DFT results

TlCa2Mo2ReO12 [C2/c] by DFT (r2SCAN) → volume of the conventional unit cell 1039 Å³, number of formula units Z 4
LiCu₂VSe₄ [No. 111] by DFT (r2SCAN) → volume of the conventional unit cell (Z = 1) 190.6 Å³, volume per atom 23.82 Å³
NiCu₃Ru₅ [No. 44] by DFT (r2SCAN) → volume of the conventional unit cell (18 atoms) 227.7 Å³
RbNpVO6 [C2] by r2SCAN+U → volume of the conventional unit cell 338.2 Å³, number of atoms in the cell 18
Cs2UO2Br4 [C2/m] by DFT (r2SCAN) → volume of the conventional unit cell (18 atoms) 706.7 Å³
B11 TiAg [P4/nmm] by PET-OMAD-S (machine-learned potential) → volume of the conventional unit cell 66.05 Å³, number of formula units Z 2, volume per atom 16.51 Å³
Pd₇InSb₂ [No. 139] by DFT (PBEsol) → volume of the conventional unit cell (20 atoms) 350.4 Å³
NiCuAl2 [Fm-3m] by DFT (PBEsol) → volume of the conventional unit cell 195.6 Å³, number of atoms in the cell 16
TiTaMo₂ [No. 47] by EAM (force field) → volume of the conventional unit cell 66.21 Å³, number of formula units Z 1
CaPdGa₂Pb [No. 107] by DFT-LDA → volume of the conventional unit cell 208.4 Å³, number of formula units Z 2
K4B10O15(OH)4 [C2/c] by DFT (r2SCAN) → volume of the conventional unit cell 1628 Å³, number of formula units Z 4
Pt₃Au [No. 221] by vdW-DF-cx → volume of the conventional unit cell 62.87 Å³, number of atoms in the cell 4, volume per atom 15.72 Å³
InGa₂N₃ [No. 44] by DFT (PBEsol) → volume of the conventional unit cell 151.4 Å³, number of atoms in the cell 12
tetraphosphorus trisulfide [No. 166] by rev-vdW-DF2 → volume of the conventional unit cell (hexagonal axes) 761.3 Å³, number of formula units Z 6
CaCuP₂ [No. 63] by DFT (r2SCAN) → volume of the conventional unit cell 277.8 Å³, number of formula units Z 4, volume per atom 17.36 Å³
orthorhombic caesium lead bromide by DFT (PBE) → volume of the conventional unit cell (Z = 4) 805.2 Å³, volume per atom 40.26 Å³